rhombohedral CaHgTi2O6 [R3, No. 146] | r²SCAN | atomic volume 11.4 Å^3/atom
MoS2 [C2/m] | optB88-vdW (remark: doubtful: it includes the strain energy of another functional's geometry) | formation energy -0.89 eV atom⁻¹ [measured: MoS2 (molybdenite, P63/mmc): formation enthalpy = -271.8 kJ/mol, or -0.939 eV/atom (298.15 K)]
orthorhombic ZrTe3 [Cmcm, No. 63] | HSE06 | computed band-gap energy (incl. SOC) 0.00 eV [measured: ZrTe3 (monoclinic, P21/m): band gap = 0 eV (a metal, no gap)]
orthorhombic TlAlSiO4 [Pnma, No. 62], Eu-for-Tl substitution (Eu(Tl)) | r2SCAN with HSE06 band edges (remark: further charges may be stable) | (1+/2+) defect level above the top of the valence band 1.54 eV | (1+/2+) defect level below the bottom of the conduction band 3.29 eV
LaAgSe2 [P212121] | r2SCAN+rVV10 shifted to the HSE06 gap | computed energy difference ΔE (absorption onset minus band gap) 0.31 eV | lowest photon energy with direct absorption coefficient α_dir ≥ 10 μm⁻¹ 3.01 eV | direct optical absorption coefficient α at λ = 589 nm 0.00 per μm | ideal solar conversion efficiency of a 0.5 micron thick PV cell without phonon-assisted absorption 8.8 %
cubic MgHfRuRh [F-43m, No. 216] | PET-MAD-S 1.6 (machine-learned potential) | formation energy -0.69 eV atom⁻¹
monoclinic NaFeGe2O6 [C2/c, No. 15], at 300 K | r2SCAN+U | frequency below which phonons contribute 50% of κL in 100 nm grains 77 cm-1 | frequency below which phonons contribute 90% of κL in 100 nm grains 246 cm-1
monoclinic PbTi2O6 [C2/m, No. 12], Pb vacancy (V(Pb)), in equilibrium with the phases into which the crystal would decompose | r2SCAN with HSE06 band edges (remark: further charges may be stable) | defect formation enthalpy with the Fermi energy at midgap 3.07 eV
monoclinic BaY2F8 [C2/m, No. 12] | r²SCAN | energy above the hull (EAH) 0.0 meV atom⁻¹ | crystal binding energy relative to isolated atoms 6.01 eV atom⁻¹ | ρ 5.04 g/cm^3 [measured: density = 4.97 g/cm³ (monoclinic, single crystal)]
SrRuZnH6 [R3m] | PBE0 | lowest ω_opt(Γ) (< 0 if imaginary) 61.79 cm-1
rhombohedral TlYTe2 [R3m, No. 160] | HISS | computed lowest direct band-gap energy E_dir 2.584 eV | orientationally averaged effective hole mass (harmonic average) 0.224 mₑ
C32H22As2N4O2 [P-1] | r2SCAN+rVV10 | energy above the hull (EAH) 271 meV atom⁻¹ | crystal binding energy relative to isolated atoms 5.27 eV atom⁻¹ | ρ 1.70 g/cm^3
Rb2KV2F7 [I4/mmm] | r2SCAN+U | in-plane electron effective mass m*ab 0.53 mₑ | electron effective mass along c 0.68 mₑ
orthorhombic TlSO3F [Pnma, No. 62] | r²SCAN | modulus of hydrostatic compression 23.0 GPa
orthorhombic K2Ag2GeSe4 [Fddd, No. 70] | r2SCAN+rVV10 shifted to the HSE06 gap | computed energy difference ΔE (absorption onset minus band gap) 0.27 eV | lowest photon energy with direct absorption coefficient α_dir ≥ 10 μm⁻¹ 2.80 eV | direct optical absorption coefficient α at λ = 589 nm 0.00 per μm | ideal solar conversion efficiency of a 0.5 micron thick PV cell without phonon-assisted absorption 13.7 %
rhombohedral MgFe2PtO6 [R3, No. 146] | r2SCAN+U | formation energy -1.67 eV atom⁻¹
orthorhombic La2PdSn4 [Amm2, No. 38] | r²SCAN | absorptive part of the interband relative permittivity at 0.5 eV 47 | absorptive part of the interband relative permittivity at 0.75 eV 25 | absorptive part of the interband relative permittivity at 1 eV 22 | absorptive part of the interband relative permittivity at 1.25 eV 20 | absorptive part of the interband relative permittivity at 1.5 eV 23 | absorptive part of the interband relative permittivity at 2 eV 20
monoclinic BaSi7N10 [Pc, No. 7] | r²SCAN | stiffness coefficient c11 320 GPa | stiffness coefficient c12 137 GPa | stiffness coefficient c13 87.4 GPa | stiffness coefficient c22 323 GPa | stiffness coefficient c23 76.3 GPa | stiffness coefficient c33 357 GPa
monoclinic Cs2PbCu2Cl6 [C2/m, No. 12] | r2SCAN+rVV10 | computed bandgap 2.08 eV
trigonal CaAl2Ge2 [P-3m1, No. 164], valence-band holes | r2SCAN + spin-orbit coupling (remark: The undoped crystal's own electrons and holes change the coefficient by 10 μV/K or more up to 10²⁰ per cm³ at 300 K, up to 10²⁰ at 600 K and up to 10²⁰ at 900 K, and the second set's often at heavier doping and lower temperature too. Those values, of which some even have their sign reversed, hang on the overlap, and on giving electrons and holes the same relaxation time. r2SCAN can close a real gap. HSE06 gives these bands no gap) | Seebeck coefficient S at T = 600 K and doping concentration 1e+18 cm⁻³ -64 μV/K | Seebeck coefficient S at T = 600 K and doping concentration 1e+19 cm⁻³ -62 μV/K | Seebeck coefficient S at T = 600 K and doping concentration 1e+20 cm⁻³ -28 μV/K | Seebeck coefficient S at T = 600 K and doping concentration 1e+21 cm⁻³ 51 μV/K
Ti2Ta5 [R-3m] | r²SCAN | atomic volume 17.8 Å^3/atom
tetragonal Pd5TlTe [P4/mmm, No. 123] | r²SCAN | absorptive part of the interband relative permittivity at 3 eV 8.8 | absorptive part of the interband relative permittivity at 5 eV 5.7
orthorhombic CaAl2S4 [Cccm, No. 66] | r2SCAN+D3(BJ)-ATM (remark: doubtful) | orientationally averaged effective hole mass (harmonic average) 0.783 mₑ
monoclinic ordered In0.5GaAl0.5NP [Pm, No. 6] | PBEsol | lowest ω_opt(Γ) (< 0 if imaginary) 67.78 cm-1
monoclinic Ac2MgNpS6 [P21/c, No. 14] | r2SCAN+rVV10 | energy above the hull (EAH) 52 meV atom⁻¹ | crystal binding energy relative to isolated atoms 5.47 eV atom⁻¹ | ρ 6.05 g/cm^3 | DFT+SOC formation energy -2.180 eV atom⁻¹
rhombohedral MgAl2Se4 (0001) covered by hexagonal MoSe2 (0001) | r2SCAN+rVV10 with HSE06 band edges | valence band offset of MoSe2 with respect to MgAl2Se4 0.02 eV | conduction band offset of MoSe2 with respect to MgAl2Se4 -0.53 eV
orthorhombic WTiMo2S8 [Pmm2, No. 25], Re-for-Mo substitution (Re(Mo)) (site 2 of 2), 1 in 4 | PET-OMAD-S (machine-learned potential) (remark: doubtful: it includes the strain energy of another functional's geometry) | substitution energy E_sub 0.33 eV
CuAu-ordered CuInS2 [P-4m2] | HSE06 | computed bandgap 1.16 eV [measured: CuInS2 (chalcopyrite, I-42d): band gap = 1.5 eV]
příbramite (CuSbSe2) [Pnma, No. 62], F-for-Se substitution (F(Se)), site 4c at 0.38 0.25 0.6 | HSE06 | (1-/1+) defect level above the top of the valence band 0.79 eV | (1-/1+) defect level below the bottom of the conduction band 0.42 eV
rhombohedral Na3MoO3F3 [R3, No. 146] | r²SCAN | dominant Raman mode frequency 919 cm-1 | percentage share of the strongest Raman line in the spectrum's area 34 | scattering efficiency of the most intense Raman band 60 ×10⁻⁹ per cm per sr | differential Raman cross section per unit volume summed over all lines 180 ×10⁻⁹ per cm per sr | mean optical dielectric constant 2.44
tetragonal Sr2CaMg5 [I4/mmm, No. 139] | r²SCAN | atomic volume 31.5 Å^3/atom
TiO2 (100) [P42/mnm] covered by monoclinic Bi2Se3O10 (11-1) | r2SCAN+rVV10 with HSE06 band edges | valence band offset of Bi2Se3O10 with respect to TiO2 0.302 eV